HSE06 run on BaSrTiSe₄ (space group No. 11) finished: calculated energy band gap = 2.6 eV
r2SCAN+U run on Mn₂Ti₃Sb(PO₄)₆ (space group No. 146) finished: spin splitting between the valence band edges = 0.86 eV, fully spin-polarised energy range at the bottom of the conduction band = 0.01 eV
HSE06 run on Sn₃Bi₂Sb₆ (space group No. 166) finished: calculated energy band gap = 0.0 eV
r2SCAN with HSE06 band edges run on Ba₂ZnMoO₆ (space group No. 225), v_{Zn} finished: number of singly occupied orbitals in the +4 charge state = 0.00, number of singly occupied orbitals in the +3 charge state = 1, number of singly occupied orbitals in the +2 charge state = 0.00, number of singly occupied orbitals in the -2 charge state = 0.00
HSE06 run on ScBi₂SbSe₆, P_{Se} (site 2 of 6) in a sheet, 1/24 substitution finished: calculated widest gap in the density of states around E_F = 1.210 eV, calculated electronic gap between occupied and empty levels = 0.000 eV
r2SCAN+U run on Na₂CaVO(PO₄)₂ (space group No. 62), for T = 600 K finished: wavenumber below which vibrational modes carry 50% of the heat current = 71 cm⁻¹, wavenumber below which vibrational modes carry 90% of the heat current = 236 cm⁻¹
HSE06 run on BiGeTe3 (space group P-31m), N on Te's site finished: (0/1-) defect level above the top of the valence band = 0.01 eV, (0/1-) defect level below the bottom of the conduction band = 0.74 eV
r2SCAN+rVV10 run on FePtTe₄ (space group No. 10) finished: V_zz at the Fe nucleus = 9.11 ×10²¹ V/m², quadrupole asymmetry parameter for iron = 0.20
LDA run on VCo3Ga2 (space group P4/mmm), (101) surface, 10.4 Å film finished: density of states N(E) averaged over approximately E_F ± 0.2 eV = 0.751 states/eV per atom
r²SCAN run on CaRh₆Ge₃Sb (space group No. 187) finished: bulk modulus B_0 = 176 GPa
PET-OMat-S (machine-learned potential) run on MnIr₄CuGe₂ (space group No. 123) (remark: not the ground state) finished: formation energy = -0.1 eV atom⁻¹
r²SCAN run on FrPuO₄ (space group No. 123) finished: conduction-band effective mass parallel to the ab plane = 1.1 m_0
r2SCAN + SOC run on germanium(II) sulfide (GeS) (space group No. 129) (remark: The undoped crystal's own electrons and holes change the coefficient by 10 μV/K or more up to 10¹⁸ per cm³ at 900 K, and the second set's often at heavier doping and lower temperature too. Those values hang on the gap, and on giving electrons and holes the same relaxation time. r2SCAN usually makes a gap too narrow. HSE06 gives these bands a gap of 1.13 eV) finished: relaxation-time-normalized electrical conductivity of the undoped crystal at 600 K = 0.0042 ×10¹⁸ per Ω m s, relaxation-time-normalized electrical conductivity of the undoped crystal at 900 K = 0.15 ×10¹⁸ per Ω m s
r2SCAN shifted to the HSE06 gap run on Na3IO4 (space group Pmn21) finished: long-wavelength refractive index = 1.84, optical dielectric constant = 3.40, RI at 589 nm = 1.90, Δn(λ → ∞) = 0.161, 589 nm birefringence = 0.165, constringence = 17
r²SCAN run on RhSbTe (space group No. 14) finished: interband imaginary permittivity ε″ at 3 eV = 22, interband imaginary permittivity ε″ at 5 eV = 8.3
r2SCAN + SOC run on Ca₅CrN₅ (space group No. 12) finished: energy separation of the spin-split valence bands = 0.00 meV, VB spin-splitting coefficient α = 0.00 eV Å, spin-orbit-induced spin splitting in the conduction band = 0.00 meV, spin-splitting parameter α of the conduction band = 0.00 eV Å